According to r2SCAN meta-GGA, cubic ErPt$_7$ (#225) has a bulk modulus of 228 GPa.
At the GGA-PBEsol level, monoclinic HfTaPt$_{10}$ (#12) ((001) plane strained biaxially by -3%) shows a lowest zone-centre optic mode frequency (negative when imaginary) of 70.24 1/cm.